DFT results

crystal & symmetry & case & method & result \\
\hline
BeB2C2 & Pmmn & atoms: as cut & DD-RSH-CAM & bandgap calculated with the DD-RSH-CAM functional 1.27 eV \\
AlRhO3 & R3c & - & r²SCAN & E_form -2.07 eV/atom \\